Simulation summary

With r²SCAN, we obtain for Hf$_6$MnSe$_2$ (P$\bar{6}$2m) an energy above hull of 111 meV/atom, a cohesive energy of 5.70 eV/atom, a states at Fermi level of 0.52 per eV per atom, an unenhanced Sommerfeld coefficient of 10.98 mJ/(mol K²), a density of 12.54 g/cm³ and a formation energy with spin-orbit coupling of -0.543 eV/atom. With r²SCAN, we obtain for PuAgSn (P6$_3$/mmc) an energy above hull of 16 meV/atom, a cohesive energy of 3.52 eV/atom, a states at Fermi level of 1.20 per eV per atom, an unenhanced Sommerfeld coefficient of 8.49 mJ/(mol K²), a density of 11.03 g/cm³ and a formation energy with spin-orbit coupling of -0.374 eV/atom. Calculations on Y$_5$ZrPt$_6$ (Immm) with r²SCAN yield an energy above hull of 98 meV/atom, a cohesive energy of 6.26 eV/atom, a states at Fermi level of 0.62 per eV per atom, an unenhanced Sommerfeld coefficient of 17.4 mJ/(mol K²), a density of 11.34 g/cm³ and a formation energy with spin-orbit coupling of -1.199 eV/atom. With r²SCAN, we obtain for NiPt6Ag (P4/mmm) an energy above hull of 33 meV/atom, a cohesive energy of 5.24 eV/atom, a states at Fermi level of 0.85 per eV per atom, an unenhanced Sommerfeld coefficient of 16.00 mJ/(mol K²), a density of 18.55 g/cm³ and a formation energy with spin-orbit coupling of -0.027 eV/atom. Calculations on ZrMn$_4$Al (F$\bar{4}$3m) with r²SCAN yield an energy above hull of 82 meV/atom, a cohesive energy of 3.83 eV/atom, a states at Fermi level of 0.71 per eV per atom, an unenhanced Sommerfeld coefficient of 10.02 mJ/(mol K²) and a density of 6.30 g/cm³. Calculations on MgHf2Ru5B2 (P4/mbm) with r²SCAN yield an energy above hull of 29 meV/atom, a cohesive energy of 6.37 eV/atom, a states at Fermi level of 0.79 per eV per atom, an unenhanced Sommerfeld coefficient of 18.5 mJ/(mol K²), a density of 11.21 g/cm³ and a formation energy with spin-orbit coupling of -0.546 eV/atom. With r²SCAN, we obtain for Sr$_2$PdAu$_3$Sn$_4$ (P$\bar{4}$m2) an energy above hull of 15 meV/atom, a cohesive energy of 3.72 eV/atom, a states at Fermi level of 0.43 per eV per atom, an unenhanced Sommerfeld coefficient of 10.3 mJ/(mol K²), a density of 9.06 g/cm³ and a formation energy with spin-orbit coupling of -0.632 eV/atom. Calculations on Au$_4$Zn$_4$Sn (I4/m) with r²SCAN yield an energy above hull of 124 meV/atom, a cohesive energy of 2.62 eV/atom, a states at Fermi level of 0.30 per eV per atom, an unenhanced Sommerfeld coefficient of 6.30 mJ/(mol K²), a density of 12.3 g/cm³ and a formation energy with spin-orbit coupling of -0.083 eV/atom.